{"formula": "Cr3SeBr7", "sg": "P3m1", "xc": "r2SCAN+U+rVV10", "mean Bader effective charge QB of Cr [e]": 1.42, "mean Bader effective charge QB of Se [e]": -0.63, "mean Bader effective charge QB of Br [e]": -0.52}
{"formula": "NaTlTiF6", "sg": "P312", "xc": "r²SCAN", "EFG Vzz (Ti) [×10²¹ V/m²]": 0.37, "asymmetry parameter η of the Ti EFG tensor": 0.00, "magnitude of CQ(Ti) [MHz]": 2.19, "highest Ti NQR frequency [MHz]": 0.468, "EFG Vzz (F) [×10²¹ V/m²]": 4.76, "asymmetry parameter η of the F EFG tensor": 0.15}
{"formula": "amorphous As0.36Sb0.28Se0.17S0.19", "xc": "r2SCAN with HSE06's shift", "remark": "a learned potential made the glass", "index of refraction at 1550 nm": 3.553}
{"formula": "Ca5Zn2Sb", "sg": "I4/mcm", "xc": "r²SCAN", "magnitude of CQ(Sb) [MHz]": 51.5, "highest Sb NQR frequency [MHz]": 15.4}